Within r²SCAN, Pd<sub>5</sub>SbTe (P4/mmm) is found to have a cell volume per atom of 18 Å3/atom.

VIr<sub>3</sub> (Pm-3m) was studied in PBEsol + spin-orbit coupling, where its critical temperature T<sub>c</sub> (Coulomb pseudopotential μ* = 0.10) equals 0.00 K and its critical temperature T<sub>c</sub> (Coulomb pseudopotential μ* = 0.16) equals 0.00 K.

Mg<sub>2</sub>Sn<sub>2</sub>AsP<sub>3</sub> (C2) (temperature: 300, mass of: As, mass: 31.0) was studied in Boltzmann equation in r2SCAN+rVV10, with As's mass set to 31, where its relative coherence contribution to the lattice thermal conductivity at room temperature (BTE, r2SCAN, one element's mass changed) equals 0.53 %, its four-phonon scattering fraction for heat-carrying modes at room temperature from the Boltzmann transport equation with r2SCAN and an altered atomic mass for one element equals 8.3 %, its phonon MFP at 50% κ<sub>L</sub> accumulation at room temperature from the r2SCAN BTE with the atomic mass of one element modified equals 216.4 nm, its κ<sub>ph</sub>,a (300 K, r2SCAN BTE, modified mass for one atomic species) equals 17.62 W/(m K), its b-axis lattice thermal conductivity at room temperature (BTE, r2SCAN) with the atomic mass of one element changed equals 14.96 W/(m K) and its κ<sub>L</sub> along c at room temperature (r2SCAN BTE, mass of one atomic species changed) equals 15.36 W/(m K).

Within r²SCAN, Sr<sub>2</sub>Pd<sub>3</sub>Zn<sub>4</sub>Ga (P-4m2) is found to have an absorption cross section per unit volume of a small sphere in water from 400 to 700 nm of 26 μm²/μm³ and an absorption cross section per unit volume of a small sphere in water from 700 to 1350 nm of 4.3 μm²/μm³.

Within r2SCAN+rVV10 and r2SCAN, Ga4Se3S (P63mc) is found to have a band center of the strongest IR absorption of 271 cm-1, an integrated intensity of the strongest infrared absorption band of 537 km/mol, a total IR intensity of 1365 km/mol and a frequency of the highest polar LO mode of 334 cm-1.

Within r²SCAN, LaRu2Ga5 (Immm) is found to have a shortest Ru–Ga distance of 2.39 angstrom and a shortest La–Ga distance of 3.33 angstrom.

Within r2SCAN+U, Sr<sub>2</sub>YCu<sub>3</sub>O<sub>6</sub> (P4/mmm) is found to have a shortest Cu–O distance of 1.81 angstrom, a shortest Y–O distance of 2.39 angstrom and a shortest Sr–O distance of 2.73 angstrom.

Within r2SCAN+rVV10 with HSE06 band edges, the Mg<sub>Cu</sub> defect in sulvanite-type Cu<sub>3</sub>NbTe<sub>4</sub> (remark: further charges may be stable) is found to have a (0/+1) donor level above the valence band of 1.02 eV and a (0/+1) donor level below the conduction band of 0.50 eV.

Within r2SCAN+U, AuCrF<sub>3</sub> (Cm) is found to have a ΔE<sub>f</sub> of -2.4 eV atom⁻¹.

a (0001)-oriented EuAgP surface (P6<sub>3</sub>/mmc) (outermost layer half a layer of Eu, subsurface AgP) was studied in r²SCAN, where its direction-averaged surface stress (tensile positive) equals 0.3 N/m.

CaTiWO<sub>6</sub> (P-31c) was studied in r²SCAN, where its B<sub>0</sub> equals 117 GPa.

Conduction-band electrons in Ge<sub>3</sub>AsP<sub>2</sub> (C2/m) was studied in r2SCAN + spin-orbit coupling (remark: The undoped crystal's own electrons and holes change the coefficient by 10 μV/K or more up to 10¹⁹ per cm³ at 900 K, and the second set's often at heavier doping and lower temperature too. Those values hang on the gap, and on giving electrons and holes the same relaxation time. r2SCAN usually makes a gap too narrow. HSE06 gives these bands a gap of 1.07 eV), where its S at carrier concentration 1e+18 cm⁻³ and T = 300 K equals -470 μV/K, its S at carrier concentration 1e+19 cm⁻³ and T = 300 K equals -278 μV/K, its S at carrier concentration 1e+20 cm⁻³ and T = 300 K equals -135 μV/K and its S at carrier concentration 1e+21 cm⁻³ and T = 300 K equals -68 μV/K.

Within r2SCAN+rVV10, Na<sub>3</sub>PaPu<sub>3</sub>Te<sub>8</sub> (R-3m) is found to have an electron occupation of the 5s subshell per tellurium atom of 1.7, a tellurium 5s band centre (filled states only, valence band top at zero) of -10.80 eV, an electron occupation of the 5p subshell per tellurium atom of 4.5 and a tellurium 5p band centre (filled states only, valence band top at zero) of -2.40 eV.

The (010) surface of Ba3ZnAl4 (Pmmn) (ending in Ba over Al) was studied in r²SCAN, where its surface energy σ equals 0.5 J/m².

Within r2SCAN+rVV10, InSn3Se6 (P21/m) is found to have a bulk layer spacing d of 11.20 angstrom and a shortest interlayer contact of 3.63 angstrom.

Within r²SCAN, Cr<sub>5</sub>B<sub>3</sub> (I4/mcm) is found to have an elastic stiffness constant C<sub>11</sub> of 613 GPa, an elastic stiffness constant C<sub>12</sub> of 144 GPa, an elastic stiffness constant C<sub>13</sub> of 183 GPa, an elastic stiffness constant C<sub>33</sub> of 558 GPa, an elastic stiffness constant C<sub>44</sub> of 225 GPa and an elastic stiffness constant C<sub>66</sub> of 208 GPa.

Within phonons alone in r2SCAN, at 300 K, Ho3Cu2Ga4 (P3m1) is found to have a r2SCAN electron mean free path at room temperature, including any spin-orbit correction of 6.8 nm and a ρ<sub>ph</sub>(300 K) from r2SCAN with any SOC correction of 56.36 uOhm cm.

Within r²SCAN, stannite Cu<sub>2</sub>BeSnS<sub>4</sub> is found to have an E<sub>g</sub> (r2SCAN, 300 K) of 0.25 eV.

MgAlF<sub>5</sub> (P2<sub>1</sub>2<sub>1</sub>2<sub>1</sub>) was studied in r²SCAN, where its hole effective mass along a equals 9.7 mₑ, its hole eff. mass (b direction) equals 23 mₑ and its hole effective mass along c equals 26 mₑ.

Hf<sub>2</sub>ON<sub>2</sub> (P2/c) was studied in r²SCAN, where its shortest Hf–N distance equals 2.05 angstrom and its shortest Hf–O distance equals 2.11 angstrom.

Within GGA-PBEsol, Mg<sub>2</sub>Hf<sub>4</sub>CN (P-3m1) is found to have a wavenumber of the lowest-lying optical phonon at the Brillouin zone centre (negative if imaginary) of 33.62 cm-1, a ρ<sub>ph</sub>(300 K) in the ab plane of 18.30 uOhm cm, a phonon-limited resistivity along the c axis at room temperature of 60.72 uOhm cm, an electron-phonon coupling constant λ of 0.288 and a 300 K electron mean free path of 7.516 nm.

ferric selenite (P6<sub>3</sub>/m) (at a temperature of 300 K) was studied in r2SCAN+U, where its κ-weighted median phonon group velocity for transport along the most conductive direction equals 2.3 km s⁻¹ and its median relaxation time of heat-carrying phonons along the highest-κ direction equals 11 ps.

Ag6Cu3F14 (P3) was studied in r²SCAN, where its E<sub>hull</sub> equals 126 meV per atom, its E<sub>coh</sub> equals 3.16 eV atom⁻¹ and its ρ<sub>calc</sub> equals 5.78 g/cc.

The N<sub>i</sub> defect in beta-strontium cyanamide (R-3m) was studied in r2SCAN with HSE06 band edges, where its no. of unpaired e⁻ (charge +1) equals 2, its no. of unpaired e⁻ (charge 0) equals 1, its no. of unpaired e⁻ (charge -1) equals 0.00 and its no. of unpaired e⁻ (charge -2) equals 1.

Within r²SCAN, Pa2MoO6 (I4/mmm) is found to have an effective mass of electrons in the (001) plane of 1.9 mₑ and a conduction-band effective mass along c of 0.92 mₑ.

Ta<sub>3</sub>Ag on amorphous HfO<sub>2</sub> was studied in r2SCAN with HSE06 band edges (remark: a learned potential made the glass; doubtful), where its barrier height Φ<sub>Bp</sub> equals 4.138 eV.

Within r²SCAN, the Vac<sub>O</sub><sup>0</sup> defect in Y<sub>2</sub>AlVO<sub>6</sub> (P2<sub>1</sub>/c) is found to have a vacancy-induced change in total magnetic moment of 0.00 μB.

Within r²SCAN, the (110) surface of Cu2GaAlSe2S2 (C2) (ending in Cu over S, Cu, Se and Al and, on the other side, ending in Se over Ga) is found to have a γ<sub>avg</sub> of 0.49 J/m² and an average isotropic surface stress (positive = tensile) of -0.1 N/m.

Within HSE06+D3, C<sub>6</sub>H<sub>4</sub>Te<sub>4</sub> (P2<sub>1</sub>/c) is found to have a theoretical bandgap of 1.0 eV.

aluminum orthophosphate (Imma) was studied in HSE, where its theoretical bandgap equals 7.2 eV. In the lab, AlPO4 (phase not stated) shows an optical gap of 8.1 eV.

Within r2SCAN+rVV10, In<sub>3</sub>SnSe<sub>4</sub> (I4/mmm) is found to have an unscreened intraband plasma energy of 4.83 eV, a minimum unscreened plasma energy over polarizations of 4.61 eV, an energy of the lowest plasmon mode of 7.25 eV, an α<sub>s</sub> (opaque sample) of 48 %, a fraction of daylight transmitted by a 10-nm-thick film of 45 % and a spectral width of the hyperbolic regime of 0.00 eV.

the junction between KNbO<sub>3</sub> and KTa<sub>0.75</sub>Sb<sub>0.25</sub>O<sub>3</sub>, strained to PrScO<sub>3</sub> (001) was studied in a dielectric-dependent hybrid + spin-orbit coupling (remark: this method failed a lab check: barrier for electrons), where its conduction band offset ΔE<sub>c</sub> (positive if lower in KNbO<sub>3</sub>) equals 0.826 eV.